First-principles data

Formula	Symmetry	Functional	Result
tantalum carbide Ta₆C₅	C2/m, #12	PET-OMAD-S (machine-learned potential)	cell volume V 259.0 Å³; number of atoms in the cell 22
Gd4BiO4Br	C2/m	r2SCAN+rVV10	cell volume V (Z = 2) 393.2 Å³
TiSn3S5Se3	R3m	HSE06	cell volume V (hexagonal axes) 866.0 Å³; number of formula units Z 3; volume per atom 24.06 Å³
Mg2AsI6Br	P-1	HSE06	cell volume V 783.0 Å³; number of formula units Z 2